Calculated properties

compound & space group & method & result \\
\hline
Na3InCo2O6 & C2/m & DFT (PBEsol) & Hill shear modulus 70.85 GPa; VRH-averaged elastic modulus E 179.4 GPa; ω_max(Γ) of the simulation cell 561.3 cm^-1; enthalpy of mixing ΔH_mix from the R3̄m end members NaCoO₂ and NaInO₂ 69.43 meV/atom; ν (Hill average) 0.266; isotropic aggregate VP 6.467 km/s \\
W₂CoSi & F4̄3m & PET-OMat-S (machine-learned potential) & Hill shear modulus 55.65 GPa; VRH-averaged elastic modulus E 155.1 GPa; c11 289.6 GPa; c12 219.5 GPa; c44 75.87 GPa; ν (Hill average) 0.394 \\